Computed values

orthorhombic SiSe2 (Ibam) by PBEsol on HSE06 bands + spin-orbit coupling => orientation-averaged electron mobility at 300 K 92.16 cm² V⁻¹ s⁻¹, μ_h (300 K, directional average) 32.73 cm² V⁻¹ s⁻¹